DFT results

At the DFT (r2SCAN) level, calcium metaplumbate (P-1) shows a unit cell volume of 837.0 Å³ and a number of formula units Z of 12.
At the DFT (LDA) level, TiAgAl (P63/mmc) shows a unit cell volume (6 atoms) of 94.05 Å³.
At the r2SCAN+rVV10 level, Ra2P2S6 (R-3m) shows a unit cell volume (hexagonal axes, Z = 3) of 771.9 Å³ and a volume per atom of 25.73 Å³.
According to r2SCAN+rVV10, TlScP2S7 (C2) has a unit-cell volume of 528.0 Å³ and a number of formula units Z of 2.
According to r2SCAN+rVV10, C14H14N2O2S (P-1) has a volume of the conventional unit cell (66 atoms) of 623.0 Å³.
At the HSEsol level, Y2ScCu (P4mm) shows a unit-cell volume of 98.96 Å³ and a number of formula units Z of 1.
At the MACE-MPA-0 (machine-learned potential) level, Sc4Ga2O (I4/mmm) shows a volume of the conventional unit cell (14 atoms) of 259.6 Å³.
According to AM05, Ba2Sr2O3 (Cmm2) has a conventional cell volume of 394.9 Å³ and a number of formula units Z of 2.
At the r2SCAN+rVV10 level, Au2BiSb (Pmmn) shows a unit-cell volume (8 atoms) of 193.8 Å³.
At the PBEsol+SOC level, rock-salt LaN (Fm-3m) shows a unit cell volume (Z = 4) of 144.4 Å³.
According to PET-OMat-S+D3(BJ) (machine-learned potential), BeZn3Se4 (I-42m) has a volume of the unit cell (Z = 2) of 336.1 Å³.
At the hybrid DFT (HSE06) level, HgMg2S2Te (P3m1) shows a cell volume (12 atoms) of 322.4 Å³.
At the r2SCAN+rVV10 level, LiCuSiS3 (Cc) shows a conventional cell volume (Z = 4) of 433.4 Å³.
According to DFT (r2SCAN), SrMg2P2O8 (R-3) has a unit cell volume (hexagonal axes, Z = 3) of 438.7 Å³ and a volume per atom of 11.25 Å³.
According to DFT (r2SCAN), BaCoC (Pnma) has a cell volume of 232.3 Å³ and a number of formula units Z of 4.
According to DFT (r2SCAN), BaSrPb (P4/nmm) has a unit cell volume of 262.1 Å³ and a number of atoms in the cell of 6.